Simulation summary

When Zr2CH2 (space group P-3m1, #164) is calculated with optB86b-vdW, the net magnetic moment μ is 0.00 Bohr magnetons per atom.
When Gd2O2(CN2) (gadolinium oxycarbodiimide) (space group P63/mmc, #194) is calculated with r2SCAN, the net magnetic moment μ is 0.00 Bohr magnetons per atom.